Calculated properties

According to r2SCAN, tetragonal NiCrN2 (I-42d) has a magnetization M of 0.0 μ_B/atom. According to r2SCAN, CoNi5Pt2 (I4/mmm) has a L* of 87, an a* value of 1, a b* value of 4 and a chroma (C*_ab) of 4. At the r2SCAN+rVV10 with HSE06 band edges level, Sm replacing Ag in silver copper tantalum selenide (AgCu₂TaSe₄) (P4̄2m) shows a number of unpaired electrons outside 4f shells in charge state +2 of 0.00, a number of unpaired electrons outside 4f shells in charge state +1 of 1, a number of unpaired electrons outside 4f shells in charge state 0 of 0.00 and a number of unpaired electrons outside 4f shells in charge state -1 of 1. According to r2SCAN+rVV10, orthorhombic K2AgTaSe4 (Fddd) has a formation energy from the elements of -1.1 eV per atom. According to r2SCAN, tetragonal Ta4Nb5In (P4/mmm) has a reflectivity at 450 nm of 48 %, a reflectivity at 550 nm of 54 %, a reflectivity at 633 nm of 60 % and a reflectivity at 650 nm of 61 %. At the r2SCAN level, tetragonal SrInAlS4 (P4/nbm) (on the lattice of SrGaAlS4) shows a m_e* of 0.31 m_0. According to r2SCAN, monoclinic Ra2BiTaO6 (C2/m) has an energy separation between the two highest valence bands of 1.49 eV. According to r2SCAN with HSE06 band edges, the point defect H_i in tetragonal InGaN2 (I-42d) (in the growth that favours it most) has an energy of defect formation with the Fermi level at the gap centre of 0.62 eV. At the r2SCAN+rVV10 level, orthorhombic BaZrSe3 (Pnma) shows a formation energy from the elements of -2.0 eV per atom. At the r2SCAN level, the tetragonal Zr5Si4 (1 0 1) surface (P4_12_12) (terminated by 2 Si, with Zr beneath) shows a work function of 4.4 eV. According to r2SCAN+U, monoclinic InVO2 (C2/m) has an In 5s orbital occupancy per atom of 0.9, a DOS-weighted average of E − E_F over occupied In 5s states of -6.22 eV, an In 5p orbital occupancy per atom of 1.5, a DOS-weighted average of E − E_F over occupied In 5p states of -4.00 eV, a V 3d orbital occupancy per atom of 3.1 and a DOS-weighted average of E − E_F over occupied V 3d states of -2.57 eV. At the r2SCAN level, CaAg4Al2 (I4/mmm) shows an Ag 4d orbital occupancy per atom of 9.8, a DOS-weighted average of E − E_F over occupied Ag 4d states of -5.43 eV, an Al 3p orbital occupancy per atom of 2.8 and a DOS-weighted average of E − E_F over occupied Al 3p states of -3.38 eV. At the r2SCAN level, tetragonal Zr3AuZn2 (P4mm) shows a cell volume per atom of 19 A^3/atom. According to r2SCAN, the orthorhombic PbCdUO6 (0 0 1) surface (Pmma) has a surface energy γ of 0.4 J/m^2. According to SevenNet-0 (machine-learned potential), TaRhNi4 (F-43m) (-0.75% biaxial strain in the (001) plane) has a lowest zone-center optical phonon frequency (negative if imaginary) of -30.57 1/cm. At the r2SCAN+U level, trigonal NaTlUBr6 (P-31c) shows a main component V_zz of the EFG tensor at Br of 9.74 ×10²¹ V/m², an asymmetry parameter of the electric field gradient at Br of 0.63, an absolute value of the nuclear quadrupole coupling constant of bromine of 72.7 MHz and a maximum bromine nuclear quadrupole resonance (NQR) frequency of 38.7 MHz. At the r2SCAN level, tetragonal Sr2SnO4 (P4_2/ncm) shows a κ_L along the highest-κ direction at 300 K (r2SCAN, BTE) of 2.72 W/m·K. At the r2SCAN level, CaFe3Si2 (P63/mmc) shows an absorptive part of the interband relative permittivity at 3 eV of 9.8 and an absorptive part of the interband relative permittivity at 5 eV of 5.7. In the lab, Ag2HgSnS4 (wurtzite-stannite, Pmn21) shows a band gap of 1.32 eV. At the r2SCAN+rVV10 level, tetragonal Ag2HgSnS4 (I-42m) shows a computed E_g^dir of 0.27 eV and a computed E_g (with SOC) of 0.24 eV. At the r2SCAN+SOC level, Hf3Fe8Ge (R3m) shows a magneto-crystalline anisotropy energy E_MCA of -0.033 meV per magnetic atom and a spin-only saturation magnetization μ₀M_s of 1.10 T. At the PET-OMat-S (machine-learned potential) level, triclinic SnPbGe2Si8 (P1) (-1.2% biaxial strain in the (010) plane) shows a lowest zone-center optical phonon frequency (negative if imaginary) of 52.67 1/cm. According to HSE06+SOC, the junction between In0.25Al0.4375Ga0.3125N and GaN, pseudomorphic on GaN(0001) has a computed energy gap of GaN of 3.223 eV. According to r2SCAN, Li4CdSn2S7 (Cc) has a cell volume per atom of 23 A^3/atom. At the r2SCAN level, orthorhombic Ag2GeO3 (P2_12_12_1) shows a bulk modulus of 86.8 GPa.